compound, symmetry, case, theory, remark, result
Hf2Se3Te, P3m1, "-2.25% uniaxial strain along [1-100], other dimensions held", DFT-LDA, -, density of states within about 0.2 eV of the Fermi level 0.195 states/eV per atom
AsLa4Te3, "Cmmm, orthorhombic", -, r²SCAN+rVV10, -, formation energy -1.9 eV per atom
Al2Se2Te, "I41md, tetragonal", -, r2SCAN meta-GGA, -, electron effective mass 0.43 electron masses
F5HgSr, "C2/c, monoclinic", -, r2SCAN meta-GGA, -, volume 19 Å³ per atom
I4/mcm CoSn2(101)/Pm-3n Mo3Si(110) interface, -, -, r²SCAN+rVV10, -, work of separation 3.58 J/m²; shortest distance across 2.42 Å; contact potential 0.506 eV
P-3m1 Ge2Sb2Te5(0001)/Fm-3m PbSe(111) heterointerface, -, -, r²SCAN+rVV10 with HSE06 band edges, -, valence offset (film less substrate) -0.38 eV
ErO2TeY, "P21/m, monoclinic", -, r2SCAN meta-GGA, 4f levels left out, energy above hull 0.0 meV/atom; density 6.91 g/cm³; formation energy with spin-orbit coupling -3.284 eV/atom
CSZr2 MAX phase, -, (0001) facet, r2SCAN meta-GGA, -, surface energy 1.7 J/m²
HgMgSe4Zn2, "I-42m, tetragonal", calculated at 300 K, r²SCAN+rVV10, -, lattice thermal conductivity 2.4 W/(m K); isotopically pure lattice thermal conductivity 2.5 W/(m K); lattice thermal conductivity in 100 nm grains 1.6 W/(m K); lattice thermal diffusivity 1.5 mm²/s; isochoric heat capacity 1.58 MJ/(m³ K); heat capacity weighted anharmonic linewidth percent of frequency 2.3
stannite Cu2SiTe4Zn, "I-42m, tetragonal", uniaxially strained by +0.75% along [110], PET-OMAD-S (machine-learned potential), -, "energy relative to the unstrained cell 0.290 meV/atom; uniaxial stress, positive in tension 0.482 GPa"
CdCl2O2Pb2, "C2/m, monoclinic", calculated at 300 K, r²SCAN+rVV10, -, median speed (heat carriers along the worst direction) 1.1 km/s; median lifetime (heat carriers along the worst direction) 27 ps
N4Ta3Ti, "P-6m2, hexagonal", (10-10) facet, DFT (PBEsol), -, surface energy 2.6 J/m²
O6Pd3Sr, "Cmmm, orthorhombic", temperature: 300, HSE06 hybrid DFT, -, lattice thermal conductivity in its best direction at 300 K by the Boltzmann equation in HSE06 52.39 W/(m K); mean lattice thermal conductivity with one isotope of each element at 300 K by the Boltzmann equation in HSE06 48.24 W/(m K); share of the heat-carrying phonons' scattering that is by four-phonon collisions at 300 K by the Boltzmann equation in HSE06 4.9 %; free path beyond which half of the heat is carried at 300 K by the Boltzmann equation in HSE06 208.5 nm; lattice thermal conductivity along a at 300 K by the Boltzmann equation in HSE06 42.99 W/(m K); lattice thermal conductivity along b at 300 K by the Boltzmann equation in HSE06 43.36 W/(m K)
Ba3IrO7, "P4/mbm, tetragonal", "(301) facet, terminated by 2 O over Ba", r2SCAN meta-GGA, -, work function 4.6 eV
Ca6Cu2Sn7, "C2/m, monoclinic", -, r2SCAN meta-GGA, -, interband ε2 (0.5 eV) 27; interband ε2 (0.75 eV) 14; interband ε2 (1 eV) 12; interband ε2 (1.25 eV) 13; interband ε2 (1.5 eV) 15; interband ε2 (2 eV) 16
AlBBaF2O3, "P-62c, hexagonal", "arsenic on the oxygen site, 1 of 18 replaced", optPBE-vdW, -, net spin moment of the cell 1.002 μB; largest spin moment on one atom 0.363 μB